{"formula": "Sr2LaRh4Sn3", "sg": "#115", "xc": "r²SCAN", "conventional cell volume [Å³]": 235.5, "number of formula units Z": 1}
{"formula": "rocksalt rubidium chloride", "xc": "r²SCAN+rVV10", "conventional cell volume (Z = 4) [Å³]": 280.6}
{"formula": "FrCs3Br4", "sg": "#65", "xc": "HSE06", "conventional cell volume (Z = 2) [Å³]": 807.2}
{"formula": "L10 NiFe", "sg": "#123", "xc": "PET-OMat-S (machine-learned potential)", "conventional cell volume (2 atoms) [Å³]": 22.39}
{"formula": "Ca3AuN", "sg": "#221", "xc": "SOGGA", "conventional cell volume [Å³]": 108.3, "number of formula units Z": 1, "volume per atom [Å³]": 21.66}
{"formula": "Ga5AlAs6", "sg": "Cm", "xc": "GFN1-xTB (tight binding)", "conventional cell volume [Å³]": 567.2, "number of atoms in the cell": 24}
{"formula": "Au4Cu3Ga", "sg": "#69", "xc": "r²SCAN", "conventional cell volume [Å³]": 479.1, "number of atoms in the cell": 32}
{"formula": "PrRhI", "sg": "#164", "xc": "r²SCAN+rVV10", "conventional cell volume [Å³]": 184.7, "number of formula units Z": 2, "volume per atom [Å³]": 30.78}
{"formula": "K3GaSe3", "sg": "#14", "xc": "PBE", "conventional cell volume [Å³]": 914.4, "number of formula units Z": 4}
{"formula": "BiCu24As7S32", "sg": "#111", "xc": "HSEsol", "conventional cell volume [Å³]": 1151, "number of formula units Z": 1, "volume per atom [Å³]": 17.99}
{"formula": "La3Ni6Sb5", "sg": "#59", "xc": "r²SCAN", "conventional cell volume (28 atoms) [Å³]": 567.8, "volume per atom [Å³]": 20.28}
{"formula": "FePd3", "sg": "#166", "xc": "EAM (force field)", "conventional cell volume (hexagonal axes, 12 atoms) [Å³]": 168.4}